Within HSE06+D3, Ag2BaS2 (Pnma, orthorhombic) is found to have a total spin moment per formula unit of 0.00 μB.

Within DFT-r2SCAN, TiLa8 (I4/mmm, tetragonal) is found to have a total magnetic moment per formula unit of 0.74 μB.

Heusler Pd2MnGe (Fm-3m, cubic) was studied in PW91, where its total magnetic moment equals 4.05 μB per formula unit.

Ni2MgSc2 (P4/mbm, tetragonal) was studied in DFT-PBE, where its magnetic moment equals 0.00 μB/formula unit.

HgAc2O2 (I4/mmm, tetragonal) was studied in DFT-r2SCAN, where its total spin moment equals 0.00 μB per formula unit.

HfNiBeS4 (Pnma, orthorhombic) was studied in r2SCAN+rVV10, where its net magnetic moment equals 0.00 μB per formula unit.

cubic VSrO3 was studied in DFT-r2SCAN, where its magnetic moment per formula unit equals 1.0 μB.

Ta2CSe2 (P-3m1, trigonal) was studied in DFT-r2SCAN, where its magnetic moment per formula unit equals 0.00 μB.

Within r2SCAN+U+rVV10, Fr2MnF5 (C2) (remark: the magnetic order is undecided) is found to have a magnetic moment of 4.0 μB/formula unit.

alpha-strontium metasilicate was studied in DFT-r2SCAN, where its total magnetic moment equals 0.00 μB per formula unit.

Al7Mn5Ca (Imm2, orthorhombic) was studied in DFT-r2SCAN, where its total spin moment equals 0.00 μB per formula unit.

MgCu2SiSe4 (I-42m, tetragonal) was studied in DFT-PBEsol, where its net magnetic moment equals 0.00 μB/formula unit.

copper chromium disulfide (P3m1, trigonal) was studied in r2SCAN+rVV10, where its magnetic moment per formula unit equals 0.00 μB.

Within DFT-PBE, NbFeSn2O6 (P4/mmm, tetragonal) (remark: another spin order may be lower) is found to have a net magnetic moment of 3.22 μB/formula unit.

Ru2CaBaO6 (Fm-3m, cubic) was studied in RPBE (remark: another spin order may be lower), where its total spin moment per formula unit equals 3.32 μB.

Within DFT-HSE06, CuAgCo2 (P4mm, tetragonal) (remark: doubtful: the cells may be in different spin or electronic states, so their differences needn't come from the stated change; another spin order may be lower) is found to have a magnetic moment of 3.98 μB/formula unit.